Computed values

Sc$_6$Ti$_2$O$_{13}$ (space group No. 38) / DFT (r2SCAN) / hydrostatic charge constant (d$_h$): 2.2 pC/N / lowest eigenvalue of the piezoelectric strain tensor d$_{3jk}$ (field along polar axis 3): -0.1 pC/N / maximum shear piezoelectric coefficient: 8.3 pC/N / maximum thickness-shear mode (TSM) coupling k²: 1.0 %